Simulation summary

SG4 gives Sn4PbO9 in C2, monoclinic a hole effective mass m_h* harmonically averaged over directions of 1.833 m_e. r2SCAN+U+rVV10 predicts that Cs3K3MnCl8 in R-3m has a N_v at 300 K of 1.5e+21 per cm³, a ΔE to next VB (same spin) of 0.00 eV and a separation of the valence-band edges of the two spin channels of 0.91 eV.